Computed values

formula, symmetry, theory, remark, result
AcAlN2, No. 129, r2SCAN+rVV10, -, cell volume 112.6 Å³; number of atoms in the cell 8
Nb4VS8, No. 194, r²SCAN, -, cell volume 473.5 Å³; number of formula units Z 2
CsGaPo2, I4/mcm, r²SCAN, -, cell volume (Z = 4) 648.6 Å³; volume per atom 40.54 Å³
HfWTi2Si4, No. 25, GGA-PBEsol, -, cell volume (8 atoms) 122.3 Å³
YBi2, No. 64, SevenNet-0 (machine-learned potential), -, cell volume 736.8 Å³; number of atoms in the cell 24
In4GaAsBi4, R3m, r²SCAN, -, "cell volume (hexagonal axes, 30 atoms) 1055 Å³"
ZrPt5Ag2, I4/mmm, MACE-MPA-0 (machine-learned potential), -, cell volume 267.5 Å³; number of atoms in the cell 16
Y3Sc2Ga2N7, No. 139, r2SCAN+D3(BJ), -, cell volume 347.2 Å³; number of formula units Z 2
Na4HgP2, No. 166, GGA-PBEsol, -, "cell volume (hexagonal axes, Z = 3) 543.7 Å³; volume per atom 25.89 Å³"
YNiIn, No. 189, r²SCAN, -, cell volume 180.1 Å³; number of atoms in the cell 9
NiMn2SnO6, No. 146, GGA-PBE, not the ground state, "cell volume (hexagonal axes, 30 atoms) 326.3 Å³; volume per atom 10.88 Å³"
Hf4ON, P21/c, r2SCAN+rVV10, -, cell volume (Z = 2) 181.6 Å³